{"formula": "InHgCuTe₃", "sg": "C222, no. 21", "xc": "r2SCAN+rVV10", "magnetic moment [μB per formula unit]": 0.00}
{"formula": "Zr₄Sb₂H", "sg": "I4mm, no. 107", "xc": "DFT-r2SCAN", "magnetic moment [μB per formula unit]": 0.00}
{"formula": "TiNb4C4", "sg": "I4/m", "xc": "DFT-r2SCAN", "remark": "the magnetic order is undecided", "magnetic moment [μB per formula unit]": 0.34}
{"formula": "HfMnBr₆", "sg": "R3, no. 146", "xc": "r2SCAN+rVV10", "magnetic moment [μB per formula unit]": 0.00}
{"formula": "AlFeMg₂KSi₃O₁₂", "sg": "P1, no. 1", "xc": "DFT-r2SCAN", "remark": "the magnetic order is undecided", "magnetic moment [μB per formula unit]": 4.0}
{"formula": "MnGeBO₅", "sg": "P2₁/m, no. 11", "xc": "r2SCAN+U", "magnetic moment [μB per formula unit]": 0.00}
{"formula": "Sc3Ag3ReSe8", "sg": "R-3m", "xc": "DFT (LDA)", "remark": "another spin order may be lower", "magnetic moment [μB per formula unit]": 2.69}
{"formula": "InMgBa₂", "sg": "Cmcm, no. 63", "xc": "DFT-r2SCAN", "magnetic moment [μB per formula unit]": 0.6}
{"formula": "MnP4O11", "sg": "P21/c", "xc": "r2SCAN+U", "magnetic moment [μB per formula unit]": 5.00}
{"formula": "lead(II) disulfate", "sg": "C2/c, no. 15", "xc": "DFT-PBE", "magnetic moment [μB per formula unit]": 0.00}
{"formula": "PdLi₂Si", "sg": "P4₂/mmc, no. 131", "xc": "DFT-r2SCAN", "magnetic moment [μB per formula unit]": 0.00}
{"formula": "Rh₂ScFe₃O₉", "sg": "P6₃/mcm, no. 193", "xc": "r2SCAN+U", "remark": "the magnetic order is undecided", "magnetic moment [μB per formula unit]": 5.00}
{"formula": "Ni₂CoFe", "sg": "P4mm, no. 99", "xc": "DFT-PBEsol", "remark": "another spin order may be lower", "magnetic moment [μB per formula unit]": 5.44}
{"formula": "K6Cu3MnTa2Se4S8", "sg": "Fddd", "xc": "r2SCANh", "magnetic moment [μB per formula unit]": 0.00}
{"formula": "BeZn₃Cd₈Mg₄Te₁₆", "sg": "I4̄, no. 82", "xc": "HSEsol", "magnetic moment [μB per formula unit]": 0.00}
{"formula": "MoCu₃O₃", "sg": "P4mm, no. 99", "xc": "DFT-r2SCAN", "magnetic moment [μB per formula unit]": 0.00}